DFT results

BaMn(SO4)2 (R-3, no. 148) (at a temperature of 300 K) was studied in r²SCAN+U, where its single-grain lattice thermal conductivity κl (a axis, 100 nm grain) equals 1.9 W/m-K, its lattice thermal conductivity along the b axis within a single 100 nm grain equals 1.9 W/m-K and its lattice thermal conductivity along the c axis within a single 100 nm grain equals 1.4 W/m-K. Within DFT-r2SCAN, erbium nickel phosphide (ErNiP) (P63/mmc, no. 194) is found to have a ρ(300 K) of 28.0 μΩ·cm.